According to DFT (r2SCAN), Sc2In [P-62m] has a bare intraband plasma frequency ħω_p of 2.94 eV, a lowest unscreened intraband plasma energy over electric-field directions of 1.45 eV, a lowest volume plasmon energy E_p of 13.01 eV, a LSPR quality factor −ε′/ε″ (λ = 633 nm) of 0.14, an absorptance averaged over the solar spectrum in the opaque limit of 46 % and a visible light transmittance of a 10 nm film of 33 %.